DFT results

Formula, Symmetry, Theory, Remark, Result
Ti4Ga2C3, R-3m, r2SCAN, -, volume of the unit cell (hexagonal axes) 345.1 Å³; number of atoms in the cell 27; volume per atom 12.78 Å³
PbBiSbO3S3, P1, r2SCAN, -, unit cell volume (9 atoms) 179.2 Å³
SnBi3Sb6, R3m, optB88-vdW, -, unit cell volume (hexagonal axes) 997.8 Å³; number of atoms in the cell 30; volume per atom 33.26 Å³
Ti4MoAl3, P4/mmm, PBEsol, -, volume of the conventional unit cell 125.4 Å³; number of formula units Z 1
Cu2Au3Sn, Cmmm, PBEsol, -, unit cell volume (12 atoms) 193.1 Å³; volume per atom 16.09 Å³
BaSb2Al2O7, R32, r2SCAN, -, "cell volume (hexagonal axes, Z = 3) 620.2 Å³"
In2Al4As5Sb, P3m1, r2SCAN, -, cell volume V 308.8 Å³; number of atoms in the cell 12
YPb2NbO6, P4/mmm, PBEsol, -, unit cell volume (10 atoms) 145.0 Å³; volume per atom 14.50 Å³
Ba4Ir2AlGa, Pm, PBEsol, -, conventional cell volume 282.8 Å³; number of formula units Z 1; volume per atom 35.34 Å³
TiVIr2O8, Immm, SevenNet-0 (machine-learned potential), -, volume of the unit cell (24 atoms) 259.9 Å³
BeCdSi2As4, I-4, WC, -, unit cell volume (Z = 2) 339.7 Å³; volume per atom 21.23 Å³
La8Si5Sb, I-4, r2SCAN, -, unit-cell volume (28 atoms) 833.8 Å³
Li10Zn4O9, P42/nmc, r2SCAN, -, unit cell volume 432.1 Å³; number of atoms in the cell 46
Sn2NbTe6, P63/mmc, r²SCAN+rVV10, -, volume of the conventional unit cell 557.6 Å³; number of formula units Z 2
RbZn4P3, P4/mmm, LAK, -, conventional cell volume (8 atoms) 170.2 Å³
carbon diselenide (CSe2), Pbcn, rev-vdW-DF2, -, unit cell volume (12 atoms) 348.7 Å³
zinc-blende GaAs, F-43m, LDA, -, cell volume V 179.8 Å³; number of formula units Z 4
RhCu, P4/mmm, PBEsol, -, unit cell volume 25.23 Å³; number of formula units Z 1; volume per atom 12.61 Å³
Nb2Co4Al3, P-3m1, HSEsol, doubtful, unit-cell volume (Z = 1) 120.1 Å³
NaLiMg2B2N4, C222, SevenNet-0 (machine-learned potential), -, conventional cell volume 279.5 Å³; number of formula units Z 2
La2SnPbO2, P4mm, r2SCAN, -, volume of the unit cell 143.3 Å³; number of formula units Z 1
Ga3Al2As5, R3m, LDA, -, unit cell volume (hexagonal axes) 667.7 Å³; number of formula units Z 3
Ni2HfO4, P2/c, r²SCAN+U, -, unit cell volume (Z = 10) 741.3 Å³
BaSrTiSnO6, Pmm2, MACE-MPA-0 (machine-learned potential), -, unit cell volume (Z = 1) 135.8 Å³; volume per atom 13.58 Å³